Ga₂O₆SnSr (No. 148) | DFT (r2SCAN) | formation energy relative to the convex hull: 40 meV atom⁻¹ | atomization energy per atom: 5.02 eV/atom | crystal density: 5.27 g/cm^3 | DFT+SOC formation energy: -2.243 eV/atom
AlGa₂PdY (No. 119) | DFT (r2SCAN) | lightness (L*): 74 | CIELAB a*: 1 | b*: 2 | colour coordinate C* (CIELAB): 3
CHfSZr (No. 164), neutral V_C (next to 6 Hf), 32 atoms per supercell, pure elements as reference | r²SCAN+SOC (remark: doubtful: it includes the strain energy of another functional's geometry) | E_form: 3.63 eV
orthorhombic CV₂, at a pressure of 10 GPa | DFT (PBEsol) (remark: doubtful: two programs disagree under PBEsol) | reflectivity R(λ = 589 nm): 58.34 % | optical constant n at 589 nm: 3.737 | extinction coefficient k at 589 nm: 3.666
Ag₃Mg (No. 139) | DFT (r2SCAN) | orbital-resolved DOS at EF for Ag 4d (eV⁻¹ per Ag atom): 0.034
amorphous ZrTaOx (Zr:Ta = 71:29) | r²SCAN+rVV10 (remark: a learned potential made the glass) | volumetric mass density: 6.24 g/cm^3
Li₂O₆TeZr (No. 146), absolute temperature 600 K | DFT (r2SCAN) | cubic anharmonic force as a percentage of the harmonic force at classical thermal displacements: 20 | 100 × τ_4ph⁻¹/τ_total⁻¹ for heat-carrying modes: 15 | wave-like tunneling share of κL in percent: 20
rutile TiO2 (P42/mnm), Nb on Ti's site next to a vacancy of Ti | hybrid DFT (HSE06) (remark: sensitive to the host's soft mode) | metastable (-2/-1) thermodynamic transition level above the valence band edge: 1.31 eV | metastable (-2/-1) thermodynamic transition level below the conduction band edge: 2.08 eV | metastable (-3/-2) thermodynamic transition level above the valence band edge: 0.26 eV | metastable (-3/-2) thermodynamic transition level below the conduction band edge: 3.13 eV
NOSb (No. 24) | DFT (r2SCAN) | effective mass of electrons: 0.45 m_0
AlMo₃V₄ (No. 123), (001) surface plane | DFT (r2SCAN) | γ_surf: 2.61 J/m²
Ni₃Pt₇ (No. 2) | DFT (r2SCAN) | DOS at EF with SOC: 1.01 per eV per atom | atomization energy per atom with SOC: 5.04 eV/atom
Al₃Ga₃N₇Sc (No. 160) | r²SCAN+D3(BJ) | average high-frequency dielectric constant: 6.393 | directionally averaged long-wavelength refractive index: 2.529
gamma-brass Cu₅Zn₈ | DFT (r2SCAN) | lightness (L*): 85 | CIELAB a*: 4 | b*: 1 | colour coordinate C* (CIELAB): 4
1T-ZrTe2 (P-3m1) | PBEsol + SOC | electron-phonon coupling parameter λep: 0.38 | percentage of the electron-phonon coupling constant λ from the three lowest branches: 29 % | superconducting Tc: 0.13 K | Tc^aniso: 0.18 K | critical temperature Tc estimated with McMillan's equation: 0.15 K | Allen-Dynes superconducting critical temperature: 0.16 K
CdZn2O3 (Cc), (010) surface, 10.1 Å film | SevenNet-0 (machine-learned potential) | γ_surf: 0.77 J/m²
F₆MoV (No. 148) | r²SCAN+U | formation energy relative to the convex hull: 0.0 meV atom⁻¹ | crystal density: 4.10 g/cm^3